With DFT-PBEsol, we obtain for LuAu2 (space group Fd-3m, No. 227) a calculated band-gap energy of 0.00 eV. Calculations on tetragonal CsO2 ((110) plane strained biaxially by +3%, remaining dimensions unchanged) with CHGNet 0.3.0 (machine-learned potential) yield a strain energy Es of 5.053 meV per atom and an average in-plane normal stress (+ tensile, − compressive) of 0.914 GPa. With DFT-r2SCAN, we obtain for ZrGa3 (space group P63/mmc) a crystallographic density Dx of 7.32 g cm⁻³, an energy relative to competing phases of 134 meV per atom, a cohesive energy per atom of 3.94 eV atom⁻¹ and a density of states at the Fermi level of 0.44 per eV per atom. With DFT-r2SCAN, we obtain for CaCuSeF (space group P4/nmm, No. 129) a crystallographic density Dx of 5.13 g cm⁻³, an energy relative to competing phases of 11 meV per atom and a cohesive energy per atom of 4.57 eV atom⁻¹. With DFT-PBEsol, we obtain for AlB2-type YSi2 (remark: without LO-TO splitting) a maximum zone-center phonon frequency (no LO-TO splitting) of 418 1/cm. With DFT-PBEsol, we obtain for Mg3Pd3GeSb2 (space group Imm2, No. 44) a crystallographic density Dx of 6.62 g cm⁻³ and a density of states at the Fermi level of 0.41 per eV per atom. With DFT-r2SCAN, we obtain for Rh3In4Ge3 (space group R-3m, No. 166) a crystallographic density Dx of 8.70 g cm⁻³, an energy relative to competing phases of 21 meV per atom, a cohesive energy per atom of 4.14 eV atom⁻¹ and a density of states at the Fermi level of 0.31 per eV per atom. With r2SCAN+rVV10, we obtain for TiCuBe12 (space group Fm-3c, No. 226) a crystallographic density Dx of 2.88 g cm⁻³, an energy relative to competing phases of 104 meV per atom, a cohesive energy per atom of 4.05 eV atom⁻¹ and a density of states at the Fermi level of 0.28 per eV per atom. As measured, Fe2O3 (R-3c) has a saturation moment per atom of 0.002 μB (α (hematite), in a saturating field, along perpendicular to [111], weak ferromagnetic moment of canted antiferromagnet). With r2SCAN+U, we obtain for α-Fe2O3 (space group R-3c, No. 167) a net magnetization of 0.00 μB per atom. When LaSb (Fm-3m) is measured, a = 6.499 Å (NaCl type, single crystal, 298 K). With DFT-r2SCAN, we obtain for rock-salt LaSb (space group Fm-3m) a crystallographic density Dx of 6.124 g cm⁻³, an avg. NN distance rNN of 3.282 angstrom, a unit-cell edge length a of 6.563 angstrom and an average distance from the Sb site to its 6 nearest neighbors of 3.282 angstrom. With DFT-r2SCAN, we obtain for LiSrH2I (space group Cmcm, No. 63) a mean atomic volume of 20.1 Å³ per atom. With r2SCAN+rVV10, we obtain for CaPt2Ge (space group P6_3/mmc, No. 194) a net magnetization of 0.00 μB per atom. With r2SCAN+rVV10, we obtain for Ag2Hf(BO3)2 (space group C2/m) a net magnetization of 0.00 μB per atom. With r2SCAN+rVV10, we obtain for AsCl3 (space group P2_12_12_1, No. 19) a calculated band-gap energy of 4.10 eV. Calculations on Pt6Si2Ge (space group P-6) with DFT-r2SCAN yield an electronic density of states near the Fermi level (within about 0.4 eV) of 0.218 states/eV per atom. Calculations on a two-dimensional crystal of BiAsSeTe2 (space group R3m, No. 160) (3-layer-thick film) with PBE+D3(BJ) yield an energy of cleavage of 0.48 J/m². With DFT-r2SCAN, we obtain for LiSrLa2AsS3 (space group Pmn2_1, No. 31) a net magnetization of 0.00 μB per atom. Calculations on V2Be3Si (space group R-3m, No. 166) with DFT-r2SCAN yield a shear modulus G of 183.5 GPa and a Young's modulus of elasticity of 414 GPa. Calculations on Cd ZIF with F at position 2 and F at 4 and 5 with PBE perturbation theory yield a n of 1.261. With DFT-HSE06, we obtain for Ba3Er2O6 (space group C2/m, No. 12) (remark: 4f levels left out) a calculated band-gap energy of 3.98 eV. Calculations on HfZrTi2N4 (space group P4/mmm, No. 123) with TPSS yield a ΔEf of -1.79 eV atom⁻¹. Calculations on La12Mg3Ni2 (space group I4/mmm, No. 139) with DFT-r2SCAN yield a crystallographic density Dx of 5.65 g cm⁻³, an energy relative to competing phases of 60 meV per atom, a cohesive energy per atom of 3.70 eV atom⁻¹ and a density of states at the Fermi level of 1.01 per eV per atom. Calculations on MgPt2In4 (space group P4/mmm, No. 123) with DFT-PBE yield a net magnetization of 0.00 μB per atom. With r2SCAN, of the electrons alone, at long wavelengths, we obtain for Pr4O5Se (space group Cm, No. 8) a n of 2.183 and a birefringence Δn of 0.025. Calculations on Sr4CrOsTc2O12 (space group Cm) with DFT-r2SCAN yield a largest atomic magnetic moment of 2.14 Bohr magnetons. With r2SCAN+rVV10, we obtain for Mn4SnTe5 (space group I4/mmm, No. 139) a largest atomic magnetic moment of 4.16 Bohr magnetons, a μ0M of 0.00 T, a magnitude of the spin polarisation P at the Fermi energy of 0.0 % and an energetic preference for ferromagnetism over the lowest-lying alternative ordering of -344 meV per magnetic atom. Calculations on FeV(BO3)2 (space group R-3, No. 148) (transition: Curie) with PBE force theorem, Monte Carlo yield a magnetic ordering temperature TC (force theorem) of 295 K. With DFT-r2SCAN, we obtain for LiScMg2Sn2 (space group P-4m2) a calculated Eg (direct) of 1.00 eV. With DFT-PBEsol, we obtain for Cs4NCl (space group P-43m) a mean atomic volume of 61.5 Å³ per atom. With PET-OMat-S (machine-learned potential), we obtain for ordered Nb0.5Ta0.5W (space group P4/mmm, No. 123) an isotropic shear modulus μ (Hill approximation) of 60.74 GPa, an E_VRH of 167.5 GPa, an elastic tensor component C11 of 307.9 GPa, an elastic tensor component C12 of 204.0 GPa, an elastic tensor component C13 of 180.5 GPa and an elastic tensor component C33 of 334.5 GPa. With DFT-r2SCAN, we obtain for Tl2AlF5 (space group P4/mmm, No. 123) a clamped-ion permittivity ε∞ computed with the r2SCAN functional of 2.64. With r2SCAN+rVV10, we obtain for LiAuO2 (space group C2/m, No. 12) a bulk modulus of 88 GPa.